Computed values

| Formula | Symmetry | System | Functional | Result |
|---|---|---|---|---|
| tetragonal NPtSr | P4$_{2}$/mmc | - | DFT-r2SCAN | Pt 5d orbital occupancy per atom 8.6; centre of gravity of the occupied Pt 5d states with respect to the Fermi energy -3.84 eV; N 2p orbital occupancy per atom 4.4; centre of gravity of the occupied N 2p states with respect to the Fermi energy -4.65 eV |
| orthorhombic NiO$_{4}$SnZn | Imma | neutral Sn vacancy | r2SCAN+U | vacancy-induced change in total magnetic moment 0.00 μ_B |
| orthorhombic Ag$_{2}$GeS$_{3}$ | Cmc2$_{1}$ | Sb incorporated on the Ge sublattice, in the growth that favours it most | r2SCAN with HSE06 band edges | formation energy at the VBM for charge state +1 0.11 eV; formation energy at the VBM for charge state 0 0.74 eV; formation energy at the VBM for charge state -1 1.74 eV |
| hexagonal Si$_{3}$Y$_{5}$ | P6$_{3}$/mcm | - | DFT-r2SCAN | rms vibrational amplitude of yttrium in the c direction at 298 K 0.092 Å; Y RMS displacement ⊥ c at 298 K 0.086 Å; rms vibrational amplitude of silicon in the c direction at 298 K 0.113 Å; Si RMS displacement ⊥ c at 298 K 0.076 Å |
| ZrSn2SiO8 | Cmm2 | - | DFT-PBEsol | bulk modulus B 216 GPa |
| monoclinic Au$_{4}$Sn$_{3}$Zn$_{2}$ | C2/m | - | DFT-r2SCAN | average Bader volume per Au atom 23.0 Å3; average Bader volume per Zn atom 14.0 Å3; average Bader volume per Sn atom 22.8 Å3 |
| orthorhombic BiMgSbSr$_{2}$ | Cmc2$_{1}$ | - | r2SCAN shifted to the HSE06 gap + spin-orbit coupling | theoretical optical absorption onset relative to E$_{g}$ 0.37 eV; photon energy hν at the 10 per micron onset of direct absorption 2.08 eV; direct absorption coefficient at 589 nm 11 per μm; ideal solar cell efficiency η (thickness L = 0.5 μm, direct absorption) 21.4 % |
| BaCa2Pt7B2 | R-3m | - | DFT-r2SCAN | η$_{Q}$(B) 0.00 |